Calculated properties

We ran DFT-PBE on zincblende AlAs (space group F-43m) and found that its unit cell volume is 188.4 Å³, its number of atoms in the cell is 8 and its volume per atom is 23.55 Å³.
When TiTa (space group I41/amd) is calculated with MACE-MPA-0 (machine-learned potential), the volume of the conventional unit cell is 278.6 Å³, the number of formula units Z is 8 and the volume per atom is 17.41 Å³.
We ran MACE-MPA-0 (machine-learned potential) on rhombohedral manganese cadmium selenide (MnCdSe₂) (space group R-3m) (remark: doubtful: it relaxed to a cell whose proportions differ from the given one's by over 8%) and found that its cell volume V (hexagonal axes) is 292.8 Å³ and its number of atoms in the cell is 12.
We ran r2SCAN+rVV10 on LaBi3O6 (space group Cmcm) and found that its unit cell volume (Z = 4) is 701.6 Å³ and its volume per atom is 17.54 Å³.
When rhombohedral Co₅PdFe₂ intermetallic (space group R3m) is calculated with DFT-PBEsol, the unit cell volume (hexagonal axes, Z = 3) is 271.0 Å³.
We ran CHGNet 0.3.0 (machine-learned potential) on rhombohedral hafnium zirconium selenide (HfZr₃Se₈) (space group R-3m) and found that its cell volume (hexagonal axes, 36 atoms) is 857.8 Å³.
When orthorhombic cadmium mercury sulfide (Cd₂HgS₃) (space group Imm2) is calculated with GAM, the volume of the unit cell (Z = 2) is 329.1 Å³ and the volume per atom is 27.42 Å³.
When monoclinic zinc cadmium aluminum oxide (ZnCdAl₄O₈) (space group C2/m) is calculated with DFT-PBEsol, the cell volume V is 281.3 Å³ and the number of atoms in the cell is 28.
We ran DFT-r2SCAN on tetragonal scandium aluminum nitride (Sc₄AlN₅) (space group I4/mmm) and found that its conventional cell volume is 217.1 Å³ and its number of formula units Z is 2.
When trigonal W₃Nb₆Sr₂Na₂Te₃O₃₆ (space group P-3m1) is calculated with DFT-r2SCAN, the cell volume (Z = 1) is 707.7 Å³.
When TaWRu6 (space group P4/mmm) is calculated with AM05, the conventional cell volume is 111.7 Å³ and the number of atoms in the cell is 8.
When trigonal radium tantalum chloride (RaTaCl₇) (space group P312) is calculated with DFT-PBE, the unit cell volume (Z = 1) is 353.1 Å³ and the volume per atom is 39.23 Å³.
When hexagonal Hf₂CoAl₃ intermetallic (space group P6₃/mmc) is calculated with rSCAN, the cell volume V (12 atoms) is 192.2 Å³.
When cubic beryllium telluride (BeTe) (space group F-43m) is calculated with GFN1-xTB (tight binding), the unit-cell volume (Z = 4) is 171.3 Å³.
When ilmenite-type LiNbO3 (space group R-3) is calculated with LAK, the unit cell volume (hexagonal axes, 30 atoms) is 345.8 Å³ and the volume per atom is 11.53 Å³.
When CaAl2Si2O7(OH)2·H2O (space group Cmcm) is calculated with PBE0, the volume of the conventional unit cell is 676.4 Å³, the number of formula units Z is 4 and the volume per atom is 8.900 Å³.
When Fe2GeO4F (space group C2/c) is calculated with r2SCAN+U, the volume of the unit cell (Z = 4) is 400.6 Å³ and the volume per atom is 12.52 Å³.
We ran DFT-r2SCAN on orthorhombic IrCoNi₂Al₄ intermetallic (space group Pmm2) and found that its conventional cell volume (8 atoms) is 97.11 Å³ and its volume per atom is 12.14 Å³.
When monoclinic Pd₅AuIn₆ intermetallic (space group P2/m) is calculated with PET-OMAD-S (machine-learned potential) (remark: doubtful), the unit cell volume is 210.0 Å³ and the number of formula units Z is 1.
We ran DFT-PBEsol on trigonal barium strontium telluride (Ba₂SrTe₃) (space group P-3m1) and found that its unit cell volume is 239.0 Å³ and its number of atoms in the cell is 6.
When BaHf(BO3)2 (space group R-3) is calculated with r2SCAN+rVV10, the volume of the conventional unit cell (hexagonal axes) is 384.6 Å³ and the number of formula units Z is 3.
When trigonal rubidium lithium ruthenium fluoride (RbLiRuF₆) (space group P312) is calculated with DFT-r2SCAN, the volume of the unit cell is 147.0 Å³, the number of atoms in the cell is 9 and the volume per atom is 16.33 Å³.
When cubic francium bromide (FrBr) (space group Fm-3m) is calculated with r2SCAN+rVV10, the unit cell volume is 400.2 Å³ and the number of atoms in the cell is 8.
We ran DFT-r2SCAN on monoclinic Nb6C5 (space group C2/m) and found that its cell volume (Z = 2) is 268.8 Å³ and its volume per atom is 12.22 Å³.
We ran r2SCAN+D3(BJ) on monoclinic ReVWMoS₈ (space group Cm) and found that its cell volume V (24 atoms) is 421.2 Å³ and its volume per atom is 17.55 Å³.
We ran r2SCAN+rVV10 on SnGeTeI2 (space group P3m1) and found that its conventional cell volume is 171.9 Å³, its number of atoms in the cell is 5 and its volume per atom is 34.39 Å³.
We ran DFT-r2SCAN on Zr4MnCu (space group P4/mcc) and found that its conventional cell volume (Z = 2) is 233.8 Å³.
We ran DFT-r2SCAN on Mn5Co6Al (space group Cmmm) and found that its cell volume (24 atoms) is 273.8 Å³ and its volume per atom is 11.41 Å³.
When Be3Cd3SeTe5 (space group P3m1) is calculated with DFT (LDA), the cell volume V (Z = 1) is 315.3 Å³ and the volume per atom is 26.27 Å³.
When Sc2In (space group P63/mmc) is calculated with PET-MAD-S 1.6 (machine-learned potential), the unit cell volume is 138.5 Å³ and the number of formula units Z is 2.
We ran DFT-PBEsol on monoclinic palladium manganese nickel oxide (Pd₂MnNiO₄) (space group P2/m) and found that its conventional cell volume (8 atoms) is 85.05 Å³ and its volume per atom is 10.63 Å³.
We ran DFT-r2SCAN on VMo3Ge8 (space group Immm) and found that its cell volume is 357.9 Å³, its number of atoms in the cell is 24 and its volume per atom is 14.91 Å³.